Simulation summary

compound & symmetry & theory & result \\
\hline
Ti3N2 & P-3m1, No. 164 & r2SCAN & main component V_zz of the EFG tensor at N 0.49 ×10²¹ V/m²; asymmetry parameter of the electric field gradient at N 0.00; magnitude of C_Q(N) 0.243 MHz; highest-frequency N NQR line 0.182 MHz \\
AgZnSn & C2/m, No. 12 & r2SCAN & main component V_zz of the EFG tensor at Sn 5.85 ×10²¹ V/m²; asymmetry parameter of the electric field gradient at Sn 0.41 \\
ZnCrTiS4 & Imma, No. 74 & r2SCAN & main component V_zz of the EFG tensor at Zn 0.54 ×10²¹ V/m²; asymmetry parameter of the electric field gradient at Zn 0.41; magnitude of C_Q(Zn) 1.59 MHz; highest-frequency Zn NQR line 0.462 MHz; main component V_zz of the EFG tensor at Cr -0.52 ×10²¹ V/m²; asymmetry parameter of the electric field gradient at Cr 0.47 \\
HfFeAl & Imma, No. 74 & r2SCAN & main component V_zz of the EFG tensor at Hf 4.15 ×10²¹ V/m²; asymmetry parameter of the electric field gradient at Hf 0.61; magnitude of C_Q(Hf) 338 MHz; highest-frequency Hf NQR line 69.6 MHz; main component V_zz of the EFG tensor at Fe -2.60 ×10²¹ V/m²; asymmetry parameter of the electric field gradient at Fe 0.17 \\
MgNiIr & Imma, No. 74 & r2SCAN & main component V_zz of the EFG tensor at Mg -0.71 ×10²¹ V/m²; asymmetry parameter of the electric field gradient at Mg 0.61; magnitude of C_Q(Mg) 3.44 MHz; highest-frequency Mg NQR line 0.970 MHz; main component V_zz of the EFG tensor at Ni 1.66 ×10²¹ V/m²; asymmetry parameter of the electric field gradient at Ni 0.43 \\
C18H14ClF3O2 & P21 & r2SCAN+rVV10 & main component V_zz of the EFG tensor at Cl 35.2 ×10²¹ V/m²; asymmetry parameter of the electric field gradient at Cl 0.12; magnitude of C_Q(Cl) 69.5 MHz; highest-frequency Cl NQR line 34.8 MHz \\
CdCoTeO6 & P-31c, No. 163 & r2SCAN+U & main component V_zz of the EFG tensor at Te 5.25 ×10²¹ V/m²; asymmetry parameter of the electric field gradient at Te 0.00; main component V_zz of the EFG tensor at O -12.4 ×10²¹ V/m²; asymmetry parameter of the electric field gradient at O 0.44; magnitude of C_Q(O) 7.70 MHz; highest-frequency O NQR line 2.23 MHz \\
ZnPtAsO6 & P-31c, No. 163 & r2SCAN & main component V_zz of the EFG tensor at Zn -0.64 ×10²¹ V/m²; asymmetry parameter of the electric field gradient at Zn 0.00; magnitude of C_Q(Zn) 1.88 MHz; highest-frequency Zn NQR line 0.563 MHz; main component V_zz of the EFG tensor at As 3.30 ×10²¹ V/m²; asymmetry parameter of the electric field gradient at As 0.00 \\